Calculations on rhombohedral BiFeO3 (space group R3c) with r2SCAN+U yield a specific heat capacity at room temperature of 0.331 J g⁻¹ K⁻¹.